PtHfSSe3 in P3m1, no. 156 was studied in DFT-LDA (remark: without LO-TO splitting), where its top optical phonon equals 301 cm⁻¹.
MnSc2GeC in P4/mmm, no. 123 was studied in r²SCAN, where its shear modulus equals 84.2 GPa, its Young's modulus equals 201 GPa, its Poisson ratio equals 0.19, its density equals 4.76 g/cm³, its hydrostatic bulk modulus equals 109 GPa and its universal anisotropy index equals 0.14.
In2Pu in P6/mmm, no. 191 was studied in r²SCAN (remark: not the ground state; doubtful: it relaxed to a cell whose proportions differ from the given one's by over 8%), where its volume equals 25.5 Å³ per atom.
Pd2Sc2La in I4/mmm, no. 139 was studied in r²SCAN, where its quadrupole coupling size (Sc) equals 7.02 MHz, its highest NQR line (Sc) equals 1.51 MHz, its field gradient Vzz (Pd) equals -7.91 ×10²¹ V/m², its field gradient's asymmetry (Pd) equals 0.00, its quadrupole coupling size (Pd) equals 126 MHz and its highest NQR line (Pd) equals 37.9 MHz.
Within r²SCAN, Ta2Zn2CuO8 in C2/c, no. 15 is found to have an energy above hull of 43 meV/atom, a cohesive energy of 5.76 eV/atom, a density of 7.82 g/cm³ and a formation energy with spin-orbit coupling of -2.260 eV/atom.
CuNd2RbS4 in Cmcm, no. 63 was studied in r²SCAN, where its vibrational free energy (50 K) equals 30 meV/atom, its vibrational free energy (100 K) equals 25 meV/atom, its vibrational free energy (200 K) equals 4 meV/atom, its vibrational free energy (298 K) equals -28 meV/atom, its vibrational free energy (600 K) equals -168 meV/atom and its vibrational free energy (1000 K) equals -413 meV/atom.
Within r2SCAN+rVV10, GaPSe2S2 in P1, no. 1 is found to have a mean Bader basin volume (Ga) of 13.6 Å³, a mean Bader basin volume (P) of 12.6 Å³, a mean Bader basin volume (Se) of 30.5 Å³ and a mean Bader basin volume (S) of 28.3 Å³.
Within r²SCAN, InRh2La in P6_3/mmc, no. 194 is found to have an electrons per atom (filled shells, La 5d) of 2.0, a band centre from the Fermi level (filled shells, La 5d) of -2.42 eV, an electrons per atom (filled shells, La 4f) of 0.2, a band centre from the Fermi level (filled shells, La 4f) of -1.63 eV, an electrons per atom (filled shells, Rh 4d) of 8.5 and a band centre from the Fermi level (filled shells, Rh 4d) of -1.93 eV.
Within GGA-PBEsol, Ti2LaNaO6 in P4/mmm, no. 123 is found to have a lattice constant a of 3.851 Å, a lattice constant c of 7.793 Å, a density of 5.082 g/cm³ and a mean distance to the nearest neighbour of 2.077 Å.
the MgF2(100)/rhombohedral CuAlO2(11-20) heterojunction was studied in r2SCAN+rVV10 with HSE06 band edges, where its valence offset (film less substrate) equals -5.07 eV and its conduction offset (film less substrate) equals 1.07 eV.
Within r2SCAN+rVV10, TiAl(101) on O-terminated PtCoO2(0001) (delafossite structure) is found to have a spacing of 1.18 Å.
langasite-type NbFe3Ba3Si2O14 was studied in HSE, where its electronic permittivity equals 3.61, its refractive index equals 1.90, its birefringence equals 0.091, its reflectance below the gap equals 0.096 and its electronic polarisability equals 37.1 Å³ per formula unit.